DFT results

| compound | space group | theory | result |
|---|---|---|---|
| KHgRhF6 | Imma | r2SCAN | conventional cell volume (Z = 4) 599.8 Å³ |
| orthorhombic Ga2ZnY9 | Cmmm, orthorhombic | PBEsol+U | conventional cell volume (24 atoms) 641.0 Å³ |
| monoclinic Cu3PtAg4 | C2/m, monoclinic | SevenNet-0 (machine-learned potential) | conventional cell volume 249.5 Å³; number of formula units Z 2 |
| monoclinic Zn3MgO4 | Pm, monoclinic | WC | conventional cell volume (16 atoms) 190.2 Å³ |
| monoclinic InGa2As2Sb | Cm, monoclinic | PBE | conventional cell volume 332.0 Å³; number of formula units Z 2; volume per atom 27.67 Å³ |
| monoclinic Bi2Ba4KRbO10 | C2/m, monoclinic | HSE06 | conventional cell volume 676.6 Å³; number of formula units Z 2 |
| monoclinic ZrHfLu2N2O4 | C2, monoclinic | r2SCAN+D3(BJ) | conventional cell volume 255.5 Å³; number of atoms in the cell 20 |
| tetragonal Al4Ga | I4/mmm, tetragonal | r2SCAN | conventional cell volume (10 atoms) 161.5 Å³ |